Computed values

Within r2SCAN+rVV10, MgSnSb2 (space group I-42d) is found to have an occupied Sb 5p band centre relative to the VBM of -2.06 eV.

Within DFT (PBEsol), PbSiOSe2 (space group P212121, orthorhombic) is found to have a V/N of 24 Å3/atom.

Within r2SCAN meta-GGA, Er2NiCu (space group Amm2, orthorhombic) is found to have a mass per unit volume of 9.62 g/cm³, an energy above the convex hull of competing phases of 2 meV atom⁻¹ and a D(EF) of 0.54 per eV per atom.

LiNiPt2O6 (space group C2/m, monoclinic) was studied in r2SCAN+U shifted to the HSE06 gap, where its n∞ equals 2.48, its ε_inf equals 6.14, its index of refraction at 589 nm equals 3.01, its optical birefringence (λ → ∞) equals 0.603, its Δn(589 nm) equals 1.221 and its direct-transition absorption onset at α = 1 × 10⁴ cm⁻¹ equals 2.22 eV.